First-principles data

Nb2MnVPt4 (space group Cmmm) / r2SCAN / mean density of states in a window of roughly ±0.2 eV centred on E<sub>F</sub> 0.704 states/eV per atom / near-E<sub>F</sub> spin polarization -13.70 % / largest local spin magnetic moment μ<sub>spin</sub> 3.648 Bohr magnetons
vanadium diboride (VB<sub>2</sub>) (space group R-3m) / optB88-vdW / mean density of states in a window of roughly ±0.2 eV centred on E<sub>F</sub> 0.197 states/eV per atom
Cr<sub>2</sub>MoVN<sub>4</sub> (space group P3m1) / LDA / mean density of states in a window of roughly ±0.2 eV centred on E<sub>F</sub> 0.566 states/eV per atom
PdSnSb (space group F-43m) / WC / mean density of states in a window of roughly ±0.2 eV centred on E<sub>F</sub> 0.601 states/eV per atom / avg. Fermi velocity v<sub>F</sub> 7.312 10⁵ m/s
TaPtGe (space group P21/m), on the lattice of VPtGe / r2SCAN / mean density of states in a window of roughly ±0.2 eV centred on E<sub>F</sub> 0.317 states/eV per atom
Cu<sub>2</sub>GeO<sub>3</sub> (space group Imm2) / r2SCAN+D3(BJ)-ATM / mean density of states in a window of roughly ±0.2 eV centred on E<sub>F</sub> 0.097 states/eV per atom
Sr<sub>2</sub>IrPtO<sub>6</sub> (space group P-3m1) / LDA / mean density of states in a window of roughly ±0.2 eV centred on E<sub>F</sub> 0.691 states/eV per atom
Ti3Fe2Pd (space group P4/mmm), +2% biaxial strain in the (001) plane / SG4 / mean density of states in a window of roughly ±0.2 eV centred on E<sub>F</sub> 0.827 states/eV per atom / ΔE vs. the undeformed cell 8.085 meV per atom / ⟨σ<sub>∥</sub>⟩ (tension positive) 4.262 GPa